Computed values

We ran r²SCAN on Rh7Y3Ge4 (C2/m) and found that its states at the Fermi level per eV per atom of its element (Y 4d) is 0.40, its states at the Fermi level per eV per atom of its element (Rh 4d) is 0.39, its states at the Fermi level per eV per atom of its element (Ge 4s) is 0.030 and its states at the Fermi level per eV per atom of its element (Ge 4p) is 0.26.

We ran r²SCAN on Ta3S5 (P1) and found that its states at the Fermi level per eV per atom of its element (Ta 5d) is 0.089 and its states at the Fermi level per eV per atom of its element (S 3p) is 0.016.

We ran r²SCAN on RhFeLaGe2 (I-4m2) and found that its states at the Fermi level per eV per atom of its element (La 5d) is 0.34, its states at the Fermi level per eV per atom of its element (La 4f) is 0.053, its states at the Fermi level per eV per atom of its element (Fe 3d) is 0.84, its states at the Fermi level per eV per atom of its element (Rh 4d) is 0.49, its states at the Fermi level per eV per atom of its element (Ge 4s) is 0.019 and its states at the Fermi level per eV per atom of its element (Ge 4p) is 0.17.

When Cd2Au4Ce (I4/mmm) is calculated with r²SCAN, the states at the Fermi level per eV per atom of its element (Ce 5d) is 0.90, the states at the Fermi level per eV per atom of its element (Ce 4f) is 0.51, the states at the Fermi level per eV per atom of its element (Au 5d) is 0.053 and the states at the Fermi level per eV per atom of its element (Cd 4d) is 0.006.